First-principles data

crystal, symmetry, theory, G-modulus [GPa], Young's modulus [GPa]
K2Co3(P2O7)2·2H2O, "P21/c, no. 14", r2SCAN+U, 27, 72